First-principles data

At the SevenNet-l3i5 (machine-learned potential) level, Ti2CSb (R-3m) shows a unit cell volume (hexagonal axes, 12 atoms) of 180.8 Å³. According to PBE, ordered Ga0.5Al0.5Sb (P-4m2) has a unit cell volume (4 atoms) of 120.3 Å³. According to r2SCAN, Ga3InLa4O12 (P-1) has a unit cell volume of 249.3 Å³ and a number of formula units Z of 1. At the PBEsol level, HfSi5C6 (P3m1) shows a volume of the unit cell (12 atoms) of 134.4 Å³.